SrAs2O6 (P-31m); a search for surface states (r²SCAN) (remark: may differ on a face or cut of like energy); calculated in-gap extent of unoccupied surface states below the bulk CBM: 0.00 eV; calculated extent of occupied surface states into the band gap: 0.76 eV; calculated combined extension of occupied and unoccupied surface states into the gap: 0.76 eV